Within DFT-r2SCAN, ZnCdMg2Se4 [C2/m, no. 12] is found to have an average distance d_avg from Se to the 6 nearest atoms of 2.748 angstrom.